First-principles data

Crystal	Symmetry	Method	Colour parameter L*	CIELAB a* (+ red, − green)	Colour coordinate b*	C*
La2MgPd3Si4	P-4m2, tetragonal	r²SCAN	74	2	5	5
La2PdIn	P4/mmm, tetragonal	r²SCAN	80	-1	3	3